DFT results

compound  symmetry  theory  result
HfCd  P4/nmm  optB86b-vdW  unit-cell volume 83.92 Å³; number of atoms in the cell 4
RuNbSr<sub>2</sub>O<sub>6</sub>  P4/mcc  DFT-LDA  unit cell volume 242.6 Å³; number of formula units Z 2
ZnHg<sub>3</sub>STe<sub>3</sub>  R3m  Stillinger-Weber (force field)  unit cell volume (hexagonal axes) 719.2 Å³; number of atoms in the cell 24
AlPtNb  F-43m  r²SCAN  conventional cell volume (Z = 4) 220.6 Å³
Fe<sub>2</sub>O<sub>3</sub>  Cmc2<sub>1</sub>  r²SCAN+U  cell volume 318.2 Å³; number of formula units Z 4
SnGe  P6<sub>3</sub>mc  GGA-PBEsol  cell volume V 115.1 Å³; number of formula units Z 2
SnZrSe<sub>2</sub>Te<sub>2</sub>  P-3m1  r²SCAN+rVV10  cell volume V 348.8 Å³; number of atoms in the cell 12; volume per atom 29.07 Å³
InAg<sub>3</sub>AuNi  P-6m2  GGA-PBEsol  volume of the conventional unit cell 98.78 Å³; number of atoms in the cell 6; volume per atom 16.46 Å³